Simulation summary

crystal  symmetry  case  functional  remark  result
K2Ni(NO3)4  Cc  -  r²SCAN+U  -  electron effective mass along b 4.9 mₑ; electron effective mass in a direction tilted 7 degrees from the perpendicular to the ab plane 26 mₑ; effective electron mass at 7° to the a direction 30 mₑ
SiSeS  Ima2  -  HSE06  -  theoretical electronic band gap 3.21 eV
WPt5Cu2  I4/mmm  -  r²SCAN  -  average volume of tungsten atoms by Bader partitioning 12.4 Å^3; average volume of platinum atoms by Bader partitioning 16.3 Å^3; average volume of copper atoms by Bader partitioning 10.5 Å^3
VCrNiIr  Pmmm  -  r²SCAN + SOC  -  V orbital magnetic moment (spin quantization axis along a) 0.002 μ_B; Cr orbital magnetic moment (spin quantization axis along a) 0.019 μ_B; Ni orbital magnetic moment (spin quantization axis along a) 0.000 μ_B; orbital moment μL of V for b-axis magnetisation -0.017 μ_B
VW (001)  Imma  17.4-Å-thick slab  PBEsol  -  near-Fermi-level density of states (DOS, window half-width ≈ 0.2 eV) 0.868 states/eV per atom
Ni2AuAgSn4  C2/m  -  BEEF-vdW  doubtful: it includes the strain energy of another functional's geometry  enthalpy of formation -0.10 eV/atom
PdGaGe  F-43m  -  r²SCAN  -  ε2^inter(0.5 eV) 24; ε2^inter(0.75 eV) 14; ε2^inter(1 eV) 13; ε2^inter(1.25 eV) 15; ε2^inter(1.5 eV) 15; ε2^inter(2 eV) 19
B1 scandium monoselenide  -  (001) in-plane biaxial strain of -1%  MACE-MPA-0 (machine-learned potential)  -  frequency of the lowest Γ-point optical mode (negative values denote imaginary frequencies) 191.7 cm-1
ScCu9In2  C2/m  neutral copper vacancy (site 1 of 3), 36-atom host supercell  HSE06  -  near-Fermi-level density of states (DOS, window half-width ≈ 0.4 eV) 0.392 states/eV per atom
Sr2Sc2(B2O5)(BO3)2  P-1  oxygen-site nitrogen, Wyck. 1a, frac. coords. 0 0 0, most defect-favoring growth limit  r²SCAN with HSE06 band edges  further charges may be stable  formation energy in the 0 charge state with the Fermi level at the valence band maximum 1.98 eV; formation energy in the -1 charge state with the Fermi level at the valence band maximum 4.60 eV
Na2Tl2IrO6  C2/m  -  r²SCAN  -  magnetisation μ0M 0.075 T; degree of spin polarisation at the Fermi energy -100 %
Ag3Al  Imm2  -  r²SCAN  -  average volume of silver atoms by Bader partitioning 18.4 Å^3; average volume of aluminum atoms by Bader partitioning 11.6 Å^3
Al2C  P6_3/mmc  -  r²SCAN shifted to the HSE06 gap  -  index of refraction at 589 nm for light polarized perpendicular to the c-axis 4.34; index of refraction along c at a wavelength of 589 nm 4.15
ZnSnSb2  I-42d  -  r²SCAN+rVV10  -  Vzz(Zn) -0.33 ×10²¹ V/m²; zinc electric field gradient (EFG) asymmetry parameter 0.00; absolute value of the nuclear quadrupole coupling constant of zinc 0.977 MHz; highest Zn NQR frequency 0.293 MHz; Vzz(Sn) 0.48 ×10²¹ V/m²; tin electric field gradient (EFG) asymmetry parameter 0.00
nickel gallate  P4_122  T/K = 600  r²SCAN+U  -  phonon thermal conductivity 16 W m-1 K-1; lattice thermal conductivity κl in the absence of isotopic disorder 16 W m-1 K-1; lattice thermal conductivity at a grain size of 100 nm 7.7 W m-1 K-1; phonon thermal diffusivity 4.1 mm²/s; volumetric specific heat at constant volume 3.79 MJ/(m³ K); heat-capacity-weighted anharmonic linewidth-to-frequency ratio in percent 2.3
TaPd4Cu5  P-1  -  r²SCAN  -  average volume of tantalum atoms by Bader partitioning 13.0 Å^3; average volume of palladium atoms by Bader partitioning 15.9 Å^3; average volume of copper atoms by Bader partitioning 11.7 Å^3
TaVRh2  P4/mmm  -  r²SCAN + SOC  -  m_orb(V) for M ∥ c -0.050 μ_B; orbital moment μL of V for b-axis magnetisation -0.026 μ_B
Sr4Al3Si  Pmm2  -  r²SCAN  -  density of states at the Fermi level 0.68 per eV per atom
Pd3Se2 (100)  Cmcm  3.6-Å-thick slab  SOGGA  -  near-Fermi-level density of states (DOS, window half-width ≈ 0.2 eV) 0.427 states/eV per atom
BaMg(SO4)2  R-3  -  r²SCAN shifted to the HSE06 gap  -  lowest photon energy with direct absorption coefficient α_dir ≥ 1 μm⁻¹ 8.73 eV; theoretical absorption edge offset above Eg 0.57 eV; lowest photon energy with direct absorption coefficient α_dir ≥ 10 μm⁻¹ 8.85 eV; coefficient of direct absorption for 589 nm light 0.00 per μm; ideal solar cell efficiency for a 0.5 μm thick absorber with direct absorption only 0.0 %
Ba3Y4O9  R3  -  HSE06  -  enthalpy of formation -3.29 eV/atom
CsBr2Cl6  C2/c  -  r²SCAN+rVV10  -  closest Cl–Cl contact distance 2.04 angstrom; dNN(Br–Cl) 2.32 angstrom; dNN(Cs–Cl) 3.53 angstrom
amorphous Ta-Ti-O (cation ratio Ta:Ti = 73:27)  -  -  r²SCAN+rVV10  a learned potential made the glass; this method failed its lab check; its conductivities tend to be low  600 K thermal conductivity by the Allen-Feldman (AF) method 0.910 W m-1 K-1
LiGdPtSn  F-43m  -  r²SCAN  -  E_hull 0.0 meV per atom; energy of cohesion 4.58 eV/atom; crystal density 10.35 g/cm3; energy of formation including the spin-orbit interaction -0.937 eV/atom